Simulation summary

- Mg$_2$ZnO$_3$ (I4/mmm), +1.6% [001] uniaxial strain: PBEsol on HSE06 bands+SOC electron mobility at 300 K (mean over directions) 260.0 cm²/(V s), electron mobility at 300 K (along the stress) 240.8 cm²/(V s), electron mobility at 300 K (across the stress, on average) 269.6 cm²/(V s)
- ordered Sc$_{0.75}$Al$_{0.25}$N (C2/m), under biaxial strain of +1.5% in the (001) plane: PBEsol on HSE06 bands+SOC electron mobility at 300 K (mean over directions) 502.5 cm²/(V s), electron mobility at 300 K (in the strained plane, on average) 634.0 cm²/(V s), electron mobility at 300 K (normal to the strained plane) 239.6 cm²/(V s), hole mobility at 300 K (mean over directions) 293.7 cm²/(V s), hole mobility at 300 K (in the strained plane, on average) 220.8 cm²/(V s), hole mobility at 300 K (normal to the strained plane) 439.4 cm²/(V s)